DFT results

| Crystal | Space group | System | Theory | Remark | Result |
|---|---|---|---|---|---|
| antimonselite (Sb2Se3) | - | F_Se center, site 4c at 0.24 0.25 0.23, in the growth that favours it most | r2SCAN+rVV10 with HSE06 band edges | The perfect crystal gains by a distortion that a defect or a carrier set off in another calculation, so it is probably unstable at 0 K, and these numbers are for the undistorted form | formation energy at the VBM for charge state +1 0.30 eV; formation energy at the VBM for charge state 0 1.05 eV; formation energy at the VBM for charge state -1 1.40 eV |
| CsSm(CO3)2 | C2/c | Cs vacancy, in the growth that favours it most | r2SCAN with HSE06 band edges | further charges may be stable | formation energy at the VBM for charge state 0 1.51 eV; formation energy at the VBM for charge state -1 3.02 eV |
| Ag3AsS4 | Pmn21 | F on S's site, site 2a at 0 0.1 0.61, in the growth that favours it most | r2SCAN with HSE06 band edges | further charges may be stable | formation energy at the VBM for charge state +1 0.22 eV; formation energy at the VBM for charge state -1 1.88 eV |
| chalcopyrite CuInTe2 | - | V_In center, in the growth that favours it most | r2SCAN+rVV10 with HSE06 band edges | further charges may be stable | formation energy at the VBM for charge state -3 2.90 eV |